Simulation summary

Formula & Method & Remark & Result \\
\hline
melt-quenched amorphous GeSiSeS (atomic ratio Ge:Si:Se:S = 23:29:24:24) & r2SCAN+rVV10 & a learned potential made the glass & harmonic heat capacity (100 K) 0.250 J/(g K); harmonic heat capacity (150 K) 0.325 J/(g K); harmonic heat capacity (200 K) 0.373 J/(g K); harmonic heat capacity (250 K) 0.404 J/(g K); harmonic heat capacity (300 K) 0.424 J/(g K); harmonic heat capacity (400 K) 0.448 J/(g K) \\
melt-quenched amorphous Hf–Al–O–N (20.4 at.% Hf, 19.6 at.% Al, 39.6 at.% O and 20.4 at.% N) & r2SCAN+rVV10 & a learned potential made the glass & harmonic heat capacity (500 K) 0.424 J/(g K); harmonic heat capacity (600 K) 0.442 J/(g K) \\
melt-quenched amorphous Hf–Sc–O–N (28.2 at.% Hf, 12.1 at.% Sc, 29.8 at.% O and 29.8 at.% N) & r2SCAN+rVV10 & a learned potential made the glass & harmonic heat capacity (100 K) 0.122 J/(g K); harmonic heat capacity (150 K) 0.182 J/(g K); harmonic heat capacity (200 K) 0.229 J/(g K); harmonic heat capacity (250 K) 0.265 J/(g K); harmonic heat capacity (300 K) 0.291 J/(g K); harmonic heat capacity (400 K) 0.324 J/(g K) \\
melt-quenched amorphous Al–Si–Ba–Sr–O (28.2 at.% Al, 6.4 at.% Si, 3.2 at.% Ba, 2 at.% Sr and 60.2 at.% O) & r2SCAN+rVV10 & a learned potential made the glass & harmonic heat capacity (100 K) 0.226 J/(g K); harmonic heat capacity (150 K) 0.362 J/(g K); harmonic heat capacity (200 K) 0.477 J/(g K); harmonic heat capacity (250 K) 0.572 J/(g K); harmonic heat capacity (300 K) 0.649 J/(g K); harmonic heat capacity (400 K) 0.756 J/(g K) \\
amorphous Ge18Se48Te34 & r2SCAN+rVV10 & a learned potential made the glass & harmonic heat capacity (100 K) 0.195 J/(g K); harmonic heat capacity (150 K) 0.226 J/(g K); harmonic heat capacity (200 K) 0.240 J/(g K); harmonic heat capacity (250 K) 0.248 J/(g K); harmonic heat capacity (300 K) 0.253 J/(g K); harmonic heat capacity (400 K) 0.258 J/(g K) \\
melt-quenched amorphous Al–Zr–Si–Li–O (29 at.% Al, 4 at.% Zr, 3.6 at.% Si, 3.2 at.% Li and 60.2 at.% O) & r2SCAN+rVV10 & a learned potential made the glass & harmonic heat capacity (100 K) 0.222 J/(g K); harmonic heat capacity (150 K) 0.383 J/(g K); harmonic heat capacity (200 K) 0.524 J/(g K); harmonic heat capacity (250 K) 0.639 J/(g K); harmonic heat capacity (300 K) 0.729 J/(g K); harmonic heat capacity (400 K) 0.855 J/(g K) \\
amorphous La59Ti41 oxide & r2SCAN+rVV10 & a learned potential made the glass & harmonic heat capacity (100 K) 0.188 J/(g K); harmonic heat capacity (150 K) 0.275 J/(g K); harmonic heat capacity (200 K) 0.338 J/(g K); harmonic heat capacity (250 K) 0.382 J/(g K); harmonic heat capacity (300 K) 0.414 J/(g K); harmonic heat capacity (400 K) 0.454 J/(g K) \\
melt-quenched amorphous GeTe (atomic ratio Ge:Te = 46:54) & r2SCAN+rVV10 & a learned potential made the glass & harmonic heat capacity (500 K) 0.241 J/(g K); harmonic heat capacity (600 K) 0.242 J/(g K) \\
a-Zr$_{4}$Cu & r2SCAN meta-GGA & a learned potential made the glass & harmonic heat capacity (500 K) 0.287 J/(g K); harmonic heat capacity (600 K) 0.288 J/(g K) \\
melt-quenched amorphous Si–Mg–Al–O (21.5 at.% Si, 13.8 at.% Mg, 3.1 at.% Al and 61.5 at.% O) & r2SCAN+rVV10 & a learned potential made the glass & harmonic heat capacity (100 K) 0.276 J/(g K); harmonic heat capacity (150 K) 0.445 J/(g K); harmonic heat capacity (200 K) 0.585 J/(g K); harmonic heat capacity (250 K) 0.698 J/(g K); harmonic heat capacity (300 K) 0.790 J/(g K); harmonic heat capacity (400 K) 0.923 J/(g K) \\
melt-quenched amorphous Al–Si–O–N (25.4 at.% Al, 16.9 at.% Si, 28.8 at.% O and 28.8 at.% N) & r2SCAN+rVV10 & a learned potential made the glass & harmonic heat capacity (100 K) 0.196 J/(g K); harmonic heat capacity (150 K) 0.361 J/(g K); harmonic heat capacity (200 K) 0.510 J/(g K); harmonic heat capacity (250 K) 0.637 J/(g K); harmonic heat capacity (300 K) 0.741 J/(g K); harmonic heat capacity (400 K) 0.892 J/(g K) \\
a-ZrNiMo (atomic ratio Zr:Ni:Mo = 72:22:6) & r2SCAN meta-GGA & a learned potential made the glass & harmonic heat capacity (500 K) 0.291 J/(g K); harmonic heat capacity (600 K) 0.293 J/(g K) \\
a-FeNbTiB (atomic ratio Fe:Nb:Ti:B = 67:7:7:19) & r2SCAN meta-GGA & a learned potential made the glass & harmonic heat capacity (100 K) 0.228 J/(g K); harmonic heat capacity (150 K) 0.323 J/(g K); harmonic heat capacity (200 K) 0.379 J/(g K); harmonic heat capacity (250 K) 0.415 J/(g K); harmonic heat capacity (300 K) 0.438 J/(g K); harmonic heat capacity (400 K) 0.464 J/(g K) \\
melt-quenched amorphous Si:H (92 at.% Si and 8 at.% H, ρ = 2.391 g/cm³) & r2SCAN+rVV10 & a learned potential made the glass & harmonic heat capacity (500 K) 0.855 J/(g K); harmonic heat capacity (600 K) 0.881 J/(g K) \\
melt-quenched amorphous Al–Si–O–N (32.1 at.% Al, 10.1 at.% Si, 36.4 at.% O and 21.4 at.% N) & r2SCAN+rVV10 & a learned potential made the glass & harmonic heat capacity (500 K) 0.998 J/(g K); harmonic heat capacity (600 K) 1.06 J/(g K) \\
melt-quenched amorphous Zr–Sc–Hf–O–N (26.6 at.% Zr, 8.3 at.% Sc, 4.8 at.% Hf, 30.8 at.% O and 29.6 at.% N) & r2SCAN+rVV10 & a learned potential made the glass & harmonic heat capacity (100 K) 0.160 J/(g K); harmonic heat capacity (150 K) 0.252 J/(g K); harmonic heat capacity (200 K) 0.324 J/(g K); harmonic heat capacity (250 K) 0.377 J/(g K); harmonic heat capacity (300 K) 0.415 J/(g K); harmonic heat capacity (400 K) 0.463 J/(g K) \\
amorphous In42Zn35Ga23 oxide & r2SCAN+rVV10 & a learned potential made the glass & harmonic heat capacity (500 K) 0.487 J/(g K); harmonic heat capacity (600 K) 0.501 J/(g K) \\
melt-quenched amorphous BC:H (12 at.% B, 79 at.% C and 9 at.% H, ρ = 2.801 g/cm³) & r2SCAN+rVV10 & a learned potential made the glass; the glass is under strong stress & harmonic heat capacity (500 K) 1.34 J/(g K); harmonic heat capacity (600 K) 1.53 J/(g K) \\
melt-quenched amorphous GaGeAsS (atomic ratio Ga:Ge:As:S = 6:37:26:31) & r2SCAN+rVV10 & a learned potential made the glass & harmonic heat capacity (100 K) 0.242 J/(g K); harmonic heat capacity (150 K) 0.310 J/(g K); harmonic heat capacity (200 K) 0.347 J/(g K); harmonic heat capacity (250 K) 0.367 J/(g K); harmonic heat capacity (300 K) 0.380 J/(g K); harmonic heat capacity (400 K) 0.393 J/(g K) \\
melt-quenched amorphous Si–Zr–O (25.7 at.% Si, 7.7 at.% Zr and 66.7 at.% O) & r2SCAN+rVV10 & a learned potential made the glass & harmonic heat capacity (500 K) 0.807 J/(g K); harmonic heat capacity (600 K) 0.855 J/(g K) \\
amorphous Ti50Al30Hf20 oxide & r2SCAN+rVV10 & a learned potential made the glass & harmonic heat capacity (500 K) 0.634 J/(g K); harmonic heat capacity (600 K) 0.661 J/(g K) \\
melt-quenched amorphous C:H (58 at.% C and 42 at.% H, ρ = 1.944 g/cm³) & r2SCAN+rVV10 & a learned potential made the glass; the glass is under strong stress & harmonic heat capacity (100 K) 0.214 J/(g K); harmonic heat capacity (150 K) 0.396 J/(g K); harmonic heat capacity (200 K) 0.587 J/(g K); harmonic heat capacity (250 K) 0.784 J/(g K); harmonic heat capacity (300 K) 0.982 J/(g K); harmonic heat capacity (400 K) 1.36 J/(g K) \\
melt-quenched amorphous Hf–Al–Si–La–O–N (12.6 at.% Hf, 11.5 at.% Al, 10.7 at.% Si, 2.2 at.% La, 54.8 at.% O and 8.2 at.% N) & r2SCAN+rVV10 & a learned potential made the glass & harmonic heat capacity (100 K) 0.150 J/(g K); harmonic heat capacity (150 K) 0.234 J/(g K); harmonic heat capacity (200 K) 0.304 J/(g K); harmonic heat capacity (250 K) 0.361 J/(g K); harmonic heat capacity (300 K) 0.405 J/(g K); harmonic heat capacity (400 K) 0.467 J/(g K) \\
melt-quenched amorphous Hf–O–N (36.6 at.% Hf, 43.7 at.% O and 19.7 at.% N) & r2SCAN+rVV10 & a learned potential made the glass & harmonic heat capacity (500 K) 0.296 J/(g K); harmonic heat capacity (600 K) 0.306 J/(g K) \\
melt-quenched amorphous Ta–Ba–Al–O (17.5 at.% Ta, 10.5 at.% Ba, 7 at.% Al and 64.9 at.% O) & r2SCAN+rVV10 & a learned potential made the glass & harmonic heat capacity (100 K) 0.150 J/(g K); harmonic heat capacity (150 K) 0.209 J/(g K); harmonic heat capacity (200 K) 0.256 J/(g K); harmonic heat capacity (250 K) 0.292 J/(g K); harmonic heat capacity (300 K) 0.319 J/(g K); harmonic heat capacity (400 K) 0.355 J/(g K) \\
amorphous Si62C38 at 2.430 g/cm³ & r2SCAN+rVV10 & a learned potential made the glass & harmonic heat capacity (500 K) 0.957 J/(g K); harmonic heat capacity (600 K) 1.00 J/(g K) \\
melt-quenched amorphous GeSiTeSe (atomic ratio Ge:Si:Te:Se = 24:26:26:24) & r2SCAN+rVV10 & a learned potential made the glass & harmonic heat capacity (500 K) 0.314 J/(g K); harmonic heat capacity (600 K) 0.317 J/(g K) \\
a-CoMoB (atomic ratio Co:Mo:B = 64:9:27) & r2SCAN meta-GGA & a learned potential made the glass & harmonic heat capacity (500 K) 0.473 J/(g K); harmonic heat capacity (600 K) 0.483 J/(g K) \\
a-FeCoB (atomic ratio Fe:Co:B = 62:19:19) & r2SCAN meta-GGA & a learned potential made the glass & harmonic heat capacity (100 K) 0.232 J/(g K); harmonic heat capacity (150 K) 0.330 J/(g K); harmonic heat capacity (200 K) 0.389 J/(g K); harmonic heat capacity (250 K) 0.425 J/(g K); harmonic heat capacity (300 K) 0.449 J/(g K); harmonic heat capacity (400 K) 0.477 J/(g K) \\
a-FeVPC (atomic ratio Fe:V:P:C = 67.5:7.5:15:10) & r2SCAN meta-GGA & a learned potential made the glass & harmonic heat capacity (100 K) 0.245 J/(g K); harmonic heat capacity (150 K) 0.344 J/(g K); harmonic heat capacity (200 K) 0.402 J/(g K); harmonic heat capacity (250 K) 0.437 J/(g K); harmonic heat capacity (300 K) 0.460 J/(g K); harmonic heat capacity (400 K) 0.486 J/(g K) \\
melt-quenched amorphous Zn–Sn–In–Ga–O (12 at.% Zn, 11.2 at.% Sn, 9.6 at.% In, 7.2 at.% Ga and 59.8 at.% O) & r2SCAN+rVV10 & a learned potential made the glass & harmonic heat capacity (100 K) 0.183 J/(g K); harmonic heat capacity (150 K) 0.266 J/(g K); harmonic heat capacity (200 K) 0.331 J/(g K); harmonic heat capacity (250 K) 0.378 J/(g K); harmonic heat capacity (300 K) 0.412 J/(g K); harmonic heat capacity (400 K) 0.456 J/(g K) \\
amorphous Si oxynitride with 51% N & r2SCAN+rVV10 & a learned potential made the glass & harmonic heat capacity (500 K) 0.962 J/(g K); harmonic heat capacity (600 K) 1.03 J/(g K) \\